Calculated properties

According to r2SCAN meta-GGA, Zr8V15O52(AsO4) (space group R3) has a ΔE_f of -2.84 eV atom⁻¹. At the r2SCAN + SOC level, α-Na2PtO3 (space group C2/c) shows a Seebeck coefficient S (undoped, DOS scattering, 900 K) of -726 uV/K. According to r2SCAN meta-GGA, Ca2Ru3CuGe4 (space group P-4m2) (remark: metallic, and in good metals electrons carry most of the heat) has a Pugh ratio (K/G) of 2.16, a speed of sound (longitudinal) of 4.91 km s⁻¹, a shear wave velocity of 2.63 km s⁻¹, an average speed of sound of 2.94 km s⁻¹, a Debye temperature T_D of 334 K and a theoretical minimum κ_L of 0.83 W/mK. According to r2SCAN meta-GGA, YHfP2 (space group R-3m) has a real relative permittivity (n² − k²) at 633 nm of 4.9 and an ε_2 at 633 nm of 6.5.